r2SCAN with HSE06 band edges gives ScPd3 on Ge(110) (remark: this method failed its lab check) an electron injection barrier of 0.46 eV and a hole injection barrier of 0.19 eV. r2SCAN+rVV10 with HSE06 band edges predicts that Cmcm ZrSi2(001) on P-3m1 BaMg2As2(10-11) (remark: this method failed a lab check: a barrier's change between two metals on one substrate) has an electron injection barrier of 0.94 eV and a hole injection barrier of 0.63 eV. r2SCAN with HSE06 band edges gives Pd₅In₃ on top of InGaP₂(110) (remark: this method failed its lab check) an electron injection barrier of 1.08 eV and a hole injection barrier of 0.65 eV. r2SCAN+rVV10 with HSE06 band edges predicts that AlInAs₂(112) [zincblende (110)] contacted by PrH₂(111) (remark: this method failed a lab check: a barrier's change between two metals on one substrate; 4f levels left out) has an electron injection barrier of 0.30 eV and a hole injection barrier of 1.10 eV. r2SCAN with hybrid band edges gives InSb covered by a-La₀.₇Al₀.₃O₁.₅ (remark: a learned potential made the glass; this method failed its lab check) a conduction band offset E_c(insulator) − E_c(semiconductor) of 3.241 eV and a valence band offset E_v(semiconductor) − E_v(insulator) of 2.249 eV. r2SCAN+rVV10 with HSE06 band edges gives RuAs₂(101) contacted by Pm(0001), lattice match 2 (remark: this method failed a lab check: a barrier's change between two metals on one substrate; 4f levels left out) an electron injection barrier of 0.513 eV and a hole injection barrier of 0.485 eV. r2SCAN with HSE06 band edges predicts that V on top of Ga₂AsP(001) (remark: this method failed a lab check: a barrier's change between two contacts on one III–V crystal; this method failed a lab check: a barrier's change between two nitrides or other such compounds on Si or Ge) has an electron injection barrier of 1.03 eV. r2SCAN with HSE06 band edges gives V₃Pt on top of AlSb(110) (remark: this method failed its lab check) an electron injection barrier of 0.88 eV and a hole injection barrier of 0.69 eV. r2SCAN with HSE06 band edges predicts that NiSi2 on Si(110), with segregated Li (remark: this method failed its lab check) has an electron injection barrier of 0.43 eV and a hole injection barrier of 0.69 eV. r2SCAN+rVV10 with HSE06 band edges predicts that Nd₂O₂Te(102) contacted by NbPd₃(001) (remark: this method failed a lab check: a barrier's change between two metals on one substrate; 4f levels left out) has an electron injection barrier of 0.88 eV and a hole injection barrier of 1.29 eV. r2SCAN+rVV10 with HSE06 band edges predicts that CdCN₂(011̄2) contacted by CrSb(0001) (remark: this method failed a lab check: a barrier's change between two metals on one substrate) has an electron injection barrier of 1.50 eV and a hole injection barrier of 2.10 eV. r2SCAN+rVV10 with HSE06 band edges predicts that AlF₃(0001) contacted by CaAg(010) (remark: this method failed a lab check: a barrier's change between two metals on one substrate) has an electron injection barrier of 2.61 eV and a hole injection barrier of 8.14 eV.